First-principles data

| crystal | case | functional | density of states N(E) averaged over approximately E$_{F}$ ± 0.2 eV [states/eV per atom] | spin polarisation near the Fermi level [%] | largest atomic spin magnetic moment [μ_B] |
|---|---|---|---|---|---|
| VTe$_{2}$ | atomically thin sheet, 2L, θ = 180°, Te aligned over a deeper Te atom | PW91 | 0.571 | 6.22 | 1.180 |